{"compound": "AlGaMn₂Si₂", "space_group": "P4mm", "method": "HSEsol", "net moment per formula unit [μB]": 0.00}
{"compound": "Li2SrAs", "space_group": "P4/nmm", "method": "r2SCAN+rVV10", "net moment [μB/formula unit]": 0.00}
{"compound": "cubic CaSiO3 perovskite", "space_group": "Pm-3m", "method": "DFT (r2SCAN)", "magnetic moment [μB per formula unit]": 0.00}
{"compound": "Fe₃MoO₆", "space_group": "Pna2₁", "method": "r2SCAN+U", "net magnetic moment [μB/formula unit]": 0.00}
{"compound": "AsRh₂", "space_group": "Fm3̄m", "method": "DFT (r2SCAN)", "total magnetization [μB per formula unit]": 0.00}
{"compound": "F₅MoNa₂", "space_group": "P4/mmm", "method": "DSH", "remark": "not the ground state", "magnetic moment [μB/formula unit]": 3.00}
{"compound": "GeMgMn", "space_group": "P4/nmm", "method": "DFT (r2SCAN)", "total magnetic moment [μB/formula unit]": 0.00}
{"compound": "cubic FeO₄V₂", "method": "r2SCAN+D3", "remark": "D3 may have made this false; in its own antiferromagnetic order", "magnetic moment [μB per formula unit]": 0.00}
{"compound": "Al₃Ge₂Lu₃Ni", "space_group": "P6̄2m", "method": "DFT (r2SCAN)", "total magnetic moment per formula unit [μB]": 0.00}
{"compound": "Co₂FeHf₃Pt₆", "space_group": "C2/m", "method": "r2SCAN+rVV10", "remark": "another spin order may be lower", "magnetic moment [μB per formula unit]": 4.14}
{"compound": "S₂Te₂VW", "space_group": "P6̄m2", "method": "DFT-PBE", "remark": "another spin order may be lower", "total magnetic moment per formula unit [μB]": 0.95}
{"compound": "PdPt₂Sb₂", "space_group": "R3̄m", "method": "r2SCAN+rVV10", "net magnetic moment [μB per formula unit]": 0.00}
{"compound": "Re2S3Te", "space_group": "P3m1", "method": "DFT (r2SCAN)", "remark": "another spin order may be lower", "magnetic moment [μB/formula unit]": 0.93}
{"compound": "As₅BaFe₆Ni₃", "space_group": "P6₃/mmc", "method": "DFT-PBE", "M_tot per f.u. [Bohr magnetons]": 0.00}
{"compound": "NiSn₂U", "space_group": "P4/nmm", "method": "r2SCAN+SOC", "remark": "not the ground state", "total magnetic moment per formula unit [μB]": 2.27}
{"compound": "Ag₂S₂SeSi", "space_group": "Cmc2₁", "method": "r2SCAN+rVV10", "total magnetic moment [μB/formula unit]": 0.00}
{"compound": "Rb4K2Xe3Te3", "space_group": "I4/mmm", "method": "DFT (r2SCAN)", "net magnetic moment [μB per formula unit]": 0.00}
{"compound": "Cr₃MgS₈V", "space_group": "R3m", "method": "DFT (r2SCAN)", "magnetic moment [μB/formula unit]": 9.00}
{"compound": "Ba₃O₁₃V₄", "space_group": "C2/c", "method": "DFT (r2SCAN)", "magnetic moment [μB per formula unit]": 0.00}
{"compound": "LiNbO₆Te", "space_group": "P312", "method": "vdW-DF-cx", "total spin moment [μB per formula unit]": 0.00}
{"compound": "tetrataenite (FeNi)", "method": "DFT-PBEsol", "magnetic moment [μB/formula unit]": 3.24}
{"compound": "MgCr2V2Se8", "space_group": "Imm2", "method": "DFT (r2SCAN)", "net moment per formula unit [μB]": 8.00}
{"compound": "Ir₂Mn", "space_group": "Cmmm", "method": "DFT (LDA)", "net moment per formula unit [μB]": 0.47}
{"compound": "AsCsInSb₃", "space_group": "P1", "method": "r2SCAN+rVV10", "total spin moment [μB/formula unit]": 0.00}